Simulation summary

4H-SiC [P63mc], interstitial Fe; DD-RSH-CAM (remark: further charges may be stable); transition level above valence band (+1/-1): 3.18 eV; transition level below conduction band (+1/-1): 0.18 eV
SrCa2Ga4 [Immm], +3.6% biaxial strain in the (001) plane; r2SCAN; lowest optical phonon at the zone centre (negative if imaginary): 64.32 cm⁻¹